With r²SCAN, we obtain for Y4Mg3Bi (space group R-3m) a volume of 27.5 Å³/atom.